First-principles data

Within vdW-DF-cx, orthorhombic CaSi3Ge (Fmm2, #42) (remark: doubtful: it includes the strain energy of another functional's geometry) is found to have a formation enthalpy of -0.10 eV/atom.
Within r2SCAN with HSE06 band edges, an O monovacancy in monoclinic lithium orthoborate (Li3BO3) (P2_1/c, #14) (crystallographic site 4e, x/a = 0.47, y/b = 0.14, z/c = 0.4) is found to have a luminescence band width at 300 K for capture of an electron by the defect with charge +1 of 0.92 eV.
hexagonal CuZr6Te2 (P-62m, #189) was studied in r2SCAN, where its energy of the highest-frequency phonon mode equals 32 meV.
Within r2SCAN+rVV10, monoclinic NpCe2K2S6 (C2/m, #12) is found to have an electron DOS effective mass of 16 m_0, a NC (300 K) of 1.5e+21 cm⁻³, a CB1–CB2 separation within the CBM spin channel of 0.00 eV, an energy separation to the opposite-spin conduction band minimum of 0.70 eV, a mh* of 27 m_0 and a valence-band density-of-states effective mass of 10 m_0.
the rhombohedral Au2Sb3 (10-11) surface (R-3m, #166) was studied in r2SCAN+rVV10, where its vacuum work function equals 4.90 eV.
alpha-CF4 (C2/c) (at 0.5 GPa) was studied in optB86b-vdW, where its effective mass of electrons equals 0.68 m_0.
P-1 Mg2V2O7(001) on P42/nmc HfO2(001) was studied in r2SCAN+rVV10 with HSE06 band edges, where its valence band step from HfO2 to Mg2V2O7 equals -0.429 eV and its conduction band step from HfO2 to Mg2V2O7 equals -2.51 eV.
Within r2SCAN+rVV10, InReS3 (P-1) is found to have a mean atomic volume of 21.8 Å^3/atom.